Simulation summary

When BaSrLa4Mg2O10 (space group I422) is calculated with SevenNet-l3i5+D3(BJ) (machine-learned potential) (remark: without LO-TO splitting), the highest Γ-point phonon frequency is 635 cm^-1.